DFT-HSE06 gives monoclinic silver metaborate in Cc, monoclinic a magnetic moment of 0.0 μB per atom.
DFT-r2SCAN gives tetragonal SrAg₅F₈ in I4̄m2, tetragonal a magnetic moment of 0.0 μB per atom.